Calculated properties

Task: estimate the r2SCAN+U result for NiO8S2Sn (C2/m).
Answer: calculated E_g^dir 3.98 eV and calculated E_gap with SO coupling 3.92 eV